Formula, Space group, Method, Remark, Ions' part of the Pockels coefficient (r22) [pm/V], Ions' part of the Pockels coefficient (r23) [pm/V], Ions' part of the Pockels coefficient (r33) [pm/V], Ions' part of the Pockels coefficient (r43) [pm/V], Ions' part of the Pockels coefficient (r53) [pm/V], Ions' part of the Pockels coefficient (r32) [pm/V]
ordered Zr0.5Ti0.5O2, P1, DFT-r2SCAN, signs depend on the cell's orientation, -2.73, -2.05, 1.53, -0.84, -0.92, -0.66